[r²SCAN] Sr2Mg3Si4 (C2/m): calculated band gap = 0.00 eV
[HSE] AmSe (Fm3̄m): calculated band gap = 0.00 eV
[HSE] Cr₄Ga (I4/m): calculated band gap = 0.00 eV
[HSE] CaTeO4 (P21/c): calculated band gap = 3.50 eV